{"compound": "monoclinic SrRhP2O8", "space_group": "C2/m", "method": "r²SCAN", "zz component of the Sr electric-field-gradient tensor in its principal axis system [×10²¹ V/m²]": -9.29, "η_Q(Sr)": 0.22, "absolute value of the nuclear quadrupole coupling constant of strontium [MHz]": 68.5, "Sr NQR frequency ν_NQR (highest line) [MHz]": 11.4, "zz component of the Rh electric-field-gradient tensor in its principal axis system [×10²¹ V/m²]": -15.0, "η_Q(Rh)": 0.62}